Calculated properties

According to r²SCAN, In<sub>5</sub>IrPu (space group P4/mmm, no. 123) has a cell volume per atom of 23.2 Å3/atom.
According to r²SCAN, ScMg2ZrAg2Au2 (space group P-4m2) has a rigidity modulus of 34.2 GPa, a Young modulus of 92.4 GPa, a Poisson's ratio of 0.35, a mass density of 8.84 g/cm³, a K of 102 GPa and an elastic anisotropy (universal index) of 1.3.